Q: What does r²SCAN, harmonic give for SrThIr4 (space group F-43m)?
A: The ratio of the lowest phonon gap's upper edge to its lower (1 if there is no gap) by r2SCAN is 1.13, the zero-point energy by r2SCAN is 20.9 meV per atom and the vibrational entropy at 298 K by r2SCAN is 255.0 J/(mol K).

Task: estimate the PBEsol+DMFT result for Ag₂CoNi₃ (space group #10) (with the lattice vectors of CoNi₃Cu₂).
Answer: electronic heat capacity coefficient γ 86.58 mJ/(mol K²)